When Hf₂Ag₅Au₃ (Amm2, orthorhombic) is calculated with PET-MAD-S 1.6 (machine-learned potential), the volume of the conventional unit cell (Z = 2) is 363.4 Å³.